Computed values

Q: What does hybrid DFT (HSE06) give for the (100) surface of monoclinic Ti6Ni2N in C2/m, no. 12 (15.1 Å slab)?
A: The calculated energy gap is 0.00 eV.

Task: estimate the DFT (r2SCAN) result for monoclinic La3AgAl3 in C2/m, no. 12.
Answer: modulus of rigidity (G) 19.7 GPa, modulus of elasticity 50.6 GPa, Poisson's ratio (μ) 0.28, ρ 5.52 g/cm3, B 28.6 GPa and universal anisotropy index A^U 4.7

Task: estimate the hybrid DFT (HSE06) result for tetragonal CuMg14AlO16 in P4/mmm, no. 123.
Answer: calculated energy gap 2.37 eV

Task: estimate the r2SCAN+rVV10 result for C2H5N5 in P21/c.
Answer: m_e* 1.90 m_0

Task: estimate the DFT (r2SCAN) result for cubic NpGe3 in Pm-3m, no. 221.
Answer: V/N 19.2 A^3/atom

Task: estimate the r2SCAN+rVV10 result for tetragonal Rb2ZnSiTe4 in I-42m, no. 121.
Answer: VB1–VB2 splitting 0.00 eV

Q: What does r2SCAN+rVV10 give for tetragonal Ca4P2Te in I-42d, no. 122?
A: The effective mass of holes in the a–b plane is 0.60 m_0 and the hole effective mass along [001] is 0.56 m_0.

Task: estimate the WC result for tetragonal HfRh2Pd in P4/mmm, no. 123.
Answer: density of states within about 0.2 eV of the Fermi energy 0.883 states/eV per atom and avg. Fermi velocity v_F 3.838 10⁵ m/s

Q: What does hybrid DFT (HSE06) give for monoclinic KFe2PdBr8 in Cm, no. 8?
A: The calculated energy gap is 1.41 eV.

Task: estimate the DFT (r2SCAN) result for monoclinic Ca2Cu2O5 in C2/c, no. 15.
Answer: ρ 4.04 g/cm3 and cohesive energy per atom 4.75 eV atom⁻¹

Q: What does r2SCAN+rVV10 and HSE06 give for monoclinic C12H14CuN4O5 in C2, no. 5 (remark: signs depend on the cell's orientation)?
A: The piezoelectric stress coefficient e34 is -0.03 C/m2 and the piezoelectric stress coefficient e36 is 0.04 C/m2.

Q: What does r2SCAN+rVV10 give for Y4Mg3Rh2 in P2/m?
A: The ΔH_f is -0.44 eV atom⁻¹.

Q: What does r2SCAN with HSE06 band edges give for an In vacancy (V_In) in tetragonal ordered In0.5Al0.5P in P-4m2, no. 115 (at the defect's most favorable μ limit)?
A: The formation energy with the Fermi level at midgap is 3.33 eV.

Q: What does DFT (r2SCAN) give for the (101) surface of tetragonal LaPd2ZnAl in P4/nmm, no. 129 (remark: perhaps lowered by a distortion)?
A: The specific surface energy is 1.21 J/m2.

Q: What does DFT (r2SCAN) give for tetragonal Hf4PdCu in P4/mmm, no. 123?
A: The D(E_F) with spin-orbit interaction is 0.60 per eV per atom.

Task: estimate the hybrid DFT (HSE06) result for trigonal RbCdYBr6 in P312, no. 149.
Answer: ΔH_f -1.78 eV atom⁻¹